crystal; space group; theory; remark; result
NiPTa4; P4/mcc, #124; PBEsol; -; "cell volume 182.2 Å³; number of formula units Z 2"
Ag2NaRbTe2; P-3m1, #164; PBEsol; -; "cell volume 172.0 Å³; number of formula units Z 1; volume per atom 28.66 Å³"
cubic AgBr6Cs2In; -; MACE-MPA-0 (machine-learned potential); -; "cell volume 1422 Å³; number of formula units Z 4; volume per atom 35.54 Å³"
O9Ru2Sr3Zn; P2_1/c, #14; r²SCAN; -; cell volume (60 atoms) 733.8 Å³
LaMn2Ga2C; P4/mmm; r²SCAN; -; "cell volume (6 atoms) 96.60 Å³; volume per atom 16.10 Å³"
Bi2PTi6; P-62m, #189; PBEsol; -; "cell volume (Z = 1) 159.3 Å³; volume per atom 17.70 Å³"
B3 BeSe; -; r2SCAN+D4; -; "cell volume (8 atoms) 136.1 Å³; volume per atom 17.02 Å³"
Ba2LaO6Sb; R-3, #148; PET-OMAD-S (machine-learned potential); -; cell volume (hexagonal axes, 30 atoms) 486.1 Å³
Mg2PbS2Se2Sn; Cm, #8; PET-OMAD-S (machine-learned potential); -; "cell volume 359.0 Å³; number of atoms in the cell 16"
Br2IZr; Ama2, #40; HSE06+D3(BJ); -; "cell volume 505.4 Å³; number of atoms in the cell 16"
InLiSc2; Cmcm, #63; PET-OMAD-S (machine-learned potential); -; "cell volume 334.6 Å³; number of formula units Z 4; volume per atom 20.91 Å³"
Ge2SiSn; P-4m2, #115; r²SCAN; -; "cell volume 99.08 Å³; number of formula units Z 1; volume per atom 24.77 Å³"
B2CdO4; Cccm, #66; PBEsol; -; "cell volume 261.9 Å³; number of formula units Z 4"
Sn2ZnSeTe2; P3m1; PET-OMat-S (machine-learned potential); -; cell volume (6 atoms) 179.0 Å³
BaO6SnSrTi; P4_2/mmc, #131; PBE; doubtful: the cells may differ in a second way, such as a distortion that only some of them made, so their differences needn't come from the stated change; "cell volume 269.3 Å³; number of atoms in the cell 20"
BaHfO5Si; C2/c, #15; PBEsol; -; "cell volume 451.0 Å³; number of atoms in the cell 32"